Computed values

compound  symmetry  functional  width of the hyperbolic frequency range [eV]  interband ε2 averaged over 800–2500 nm
tetragonal Zr2RuCu  P4/mmm  r2SCAN  0.00  31